DFT results

[r2SCAN+U+rVV10] Li₂WCl₆ (R3̄): magnetic moment = 0.00 μB/formula unit
[DFT-r2SCAN] Rb₅Pu₂O₈(O₂)₂ (P1̄): net moment = 1.00 μB/formula unit
[vdW-DF-cx] Er₃O₃SeCl (R3̄m) (remark: 4f moments left out): magnetic moment = 0.00 μB per formula unit
[DFT-r2SCAN] NaOsSiO5 (C2/c): net magnetic moment = 0.00 μB per formula unit
[DFT-r2SCAN] KBeSiH₅ (C2/m): total magnetic moment = 0.00 μB/formula unit
[DFT-r2SCAN] SrTa₂O₆ (Pbam): magnetic moment per formula unit = 0.00 μB
[PBE+U] BaV₂O₆ (C222): total magnetic moment per formula unit = 0.00 μB
[DFT-PBEsol] Ir3Fe4 (I4/mmm) (remark: another spin order may be lower): total spin moment per formula unit = 10.28 μB